γ-AgI(110)/wurtz-stannite AgCd2GaS4(100) | r2SCAN+rVV10 | work of interfacial separation 0.31 J m-2 | minimum interfacial distance 2.46 Å | interfacial dipole shift 0.38 eV
HgCd2O3 in Imm2 | r2SCAN | real part ε_1 of the complex permittivity for 633 nm light 3.9 | imaginary part of the dielectric function at 633 nm 2.7
BaRh6Si4 in P-6m2 | r2SCAN | ΔH_f -0.83 eV/atom
PtS in P42/mmc | r2SCAN0 | computed direct band gap 2.80 eV [expt.: optical gap = 0.8 eV (298 K)]
antiperovskite Sr3PbO in Pm-3m, holes | r2SCAN+SOC (remark: The undoped crystal's own electrons and holes change the coefficient by 10 μV/K or more up to 10¹⁹ per cm³ at 300 K, up to 10¹⁹ at 600 K and up to 10²⁰ at 900 K, and the second set's often at heavier doping and lower temperature too. Those values hang on the gap, and on giving electrons and holes the same relaxation time. r2SCAN usually makes a gap too narrow. HSE06 gives these bands a gap of 0.02 eV) | absolute Seebeck coefficient S(T = 600 K) at doping level N = 1e+18 cm⁻³ 36 μV K⁻¹ | absolute Seebeck coefficient S(T = 600 K) at doping level N = 1e+19 cm⁻³ 86 μV K⁻¹ | absolute Seebeck coefficient S(T = 600 K) at doping level N = 1e+20 cm⁻³ 81 μV K⁻¹
Li2AgUSe4 in P2/m | r2SCAN | cell volume per atom 22.1 Å3/atom
Sr2CrMoO6 in C2/m | r2SCAN+U | hole effective mass along [010] 1.1 m0 | hole effective mass along the c axis 1.2 m0
Mn7P4 in P-6m2, neutral vacant manganese site (11-fold site), 33-atom host supercell | PBEsol+DMFT | largest screened d-shell local moment in the paramagnetic phase 3.508 Bohr magnetons | largest instantaneous d-shell magnetic moment 3.669 Bohr magnetons
Sc2CBr in R-3m | r2SCAN | modulus of rigidity (G) 62 GPa | tensile modulus 150 GPa
TiO(IO3)2 in Cmc2_1 | r2SCAN+rVV10 | hole effective mass along [010] 0.40 m0 | m_h* along a 2.6 m0 | hole effective mass along the c axis 5.0 m0
Rb3LiCu2Cl8 in C2/m | HSE06 | computed electronic band gap 2.19 eV
Sr3Te2Se in Immm, at 600 K | r2SCAN+rVV10 | frequency ω at which the normalized cumulative κ_L of 100 nm grains reaches 50% 58 cm^-1 | frequency ω at which the normalized cumulative κ_L of 100 nm grains reaches 90% 102 cm^-1